Computed values

- AuBiTe (space group P3m1): r²SCAN+rVV10 unscreened plasma energy of free electrons 5.34 eV, lowest plasmon 11.11 eV, plasmonic quality −ε1/ε2 at 633 nm 1.3, sunlight absorbed by an opaque piece 20 %, daylight through a 10 nm film 15 %, width of hyperbolic range 0.00 eV
- Rb2NaTlZn6O8 (space group P21): r2SCAN meta-GGA density 5.54 g/cm³, energy above competing phases 39 meV/atom
- copper germanium sulphide (Cu2GeS3) (space group Imm2), temperature: 300 K: r2SCAN meta-GGA lattice thermal conductivity 7.1 W/(m K), isotopically pure lattice thermal conductivity 7.1 W/(m K), lattice thermal conductivity in 100 nm grains 3.3 W/(m K), lattice thermal diffusivity 3.4 mm²/s, isochoric heat capacity 2.05 MJ/(m³ K), heat capacity weighted anharmonic linewidth percent of frequency 3.1; vs experiment: Cu2GeS3 (high-temperature modification, F-43m): thermal conductivity = 1.2 W/(m K) (sample with excess chalcogen)
- Fe5Ga (space group Cmmm): r2SCAN meta-GGA highest mode slope 2.9 cm-1/GPa, highest mode Gruneisen parameter 1.52, bulk modulus 158 GPa